PET-OMAD-S+D3(BJ) (machine-learned potential) run on O4SnTi (No. 119) finished: volume of the conventional unit cell (12 atoms) = 150.0 Å³
DFT (r2SCAN) run on Ge2OsTh (No. 71) finished: volume of the conventional unit cell = 643.5 Å³, number of atoms in the cell = 32
DFT (LDA) run on CoLi2MgN2 (No. 160) (remark: not the ground state) finished: volume of the conventional unit cell (hexagonal axes) = 162.0 Å³, number of atoms in the cell = 18
PET-OMat-S (machine-learned potential) run on AsH3Mg3 (No. 221) finished: volume of the conventional unit cell (Z = 1) = 120.5 Å³, volume per atom = 17.22 Å³
MACE-MPA-0 (machine-learned potential) run on STeZn2 (No. 160) finished: volume of the conventional unit cell (hexagonal axes) = 296.4 Å³, number of atoms in the cell = 12
SCAN run on Al2OsRu2Ti (No. 164) finished: volume of the conventional unit cell (12 atoms) = 162.5 Å³, volume per atom = 13.54 Å³
r2SCAN+rVV10 run on Mo2O7Sn (No. 14) finished: volume of the conventional unit cell (80 atoms) = 939.2 Å³
r2SCAN+rVV10 run on Sb2Se2S (P21/m) finished: volume of the conventional unit cell = 270.3 Å³, number of atoms in the cell = 10
DFT (r2SCAN) run on BaBrPtSr (No. 11) finished: volume of the conventional unit cell (8 atoms) = 260.9 Å³
DFT (r2SCAN) run on Ru6Si (No. 38) finished: volume of the conventional unit cell = 373.0 Å³, number of atoms in the cell = 28
r2SCAN+SOC run on Ag4CuIn3 (No. 187) finished: volume of the conventional unit cell = 157.0 Å³, number of formula units Z = 1
DFT (PBE) run on BCuIr (No. 43) finished: volume of the conventional unit cell (48 atoms) = 571.7 Å³
HSE12 run on AsCu3S4 (No. 215) finished: volume of the conventional unit cell (8 atoms) = 147.3 Å³, volume per atom = 18.41 Å³
DFT (PBEsol) run on Hf3O8Zr (No. 111) finished: volume of the conventional unit cell = 130.7 Å³, number of formula units Z = 1
DFT (r2SCAN) run on Be4OS3 (No. 31) finished: volume of the conventional unit cell (Z = 2) = 196.3 Å³
DFT (r2SCAN) run on PbZn5Te6 (P3m1) finished: volume of the conventional unit cell (Z = 1) = 372.6 Å³
DFT (r2SCAN) run on AgSn5 (No. 65) finished: volume of the conventional unit cell = 307.5 Å³, number of atoms in the cell = 12
DFT (r2SCAN) run on In2OSc2Y2 (No. 139) finished: volume of the conventional unit cell (Z = 2) = 314.5 Å³, volume per atom = 22.47 Å³
PET-OMAD-S (machine-learned potential) run on AsRhTi (No. 216) finished: volume of the conventional unit cell = 198.2 Å³, number of atoms in the cell = 12, volume per atom = 16.52 Å³
DFT (r2SCAN) run on NiSbSn (No. 216) finished: volume of the conventional unit cell (Z = 4) = 251.1 Å³
DFT (PBEsol) run on MnPt4 (No. 87) (remark: not the ground state) finished: volume of the conventional unit cell (Z = 2) = 147.1 Å³
DFT (r2SCAN) run on Al2Te3 (No. 136) finished: volume of the conventional unit cell (Z = 4) = 681.0 Å³, volume per atom = 34.05 Å³
DFT (r2SCAN) run on Nb2Al3 (Cmcm) finished: volume of the conventional unit cell (Z = 4) = 327.5 Å³
DFT (r2SCAN) run on CoGa6Na (No. 123) finished: volume of the conventional unit cell = 140.8 Å³, number of atoms in the cell = 8, volume per atom = 17.60 Å³
r2SCAN+rVV10 run on Pm2Rb3S6Sm (No. 12) finished: volume of the conventional unit cell = 682.8 Å³, number of atoms in the cell = 24, volume per atom = 28.45 Å³
AM05 run on cubic LaAlO3 (Pm-3m) finished: volume of the conventional unit cell = 53.66 Å³, number of atoms in the cell = 5, volume per atom = 10.73 Å³
hybrid DFT (HSE06) run on AgAu2CsSe2 (No. 12) finished: volume of the conventional unit cell = 418.2 Å³, number of atoms in the cell = 12, volume per atom = 34.85 Å³
DFT (r2SCAN) run on Fe5NiPt6 (No. 65) finished: volume of the conventional unit cell (Z = 2) = 331.9 Å³
r2SCAN+rVV10 run on CaLi2O4Si (No. 121) finished: volume of the conventional unit cell = 161.6 Å³, number of formula units Z = 2
DFT (r2SCAN) run on InMgSc2 (No. 225) finished: volume of the conventional unit cell (Z = 4) = 357.3 Å³
MACE-MPA-0 (machine-learned potential) run on CdN2Si (No. 8) finished: volume of the conventional unit cell = 100.8 Å³, number of formula units Z = 2
DFT (PBE) run on chalcopyrite CuInSe2 finished: volume of the conventional unit cell (16 atoms) = 407.5 Å³